First-principles data

According to r2SCAN, monoclinic Rb₃Th₂NpN₆ in #12 has a volume of the unit cell (24 atoms) of 463.0 Å³ and a volume per atom of 19.29 Å³.

According to LDA, PtSSe in P63mc has a volume of the unit cell of 115.0 Å³ and a number of formula units Z of 2.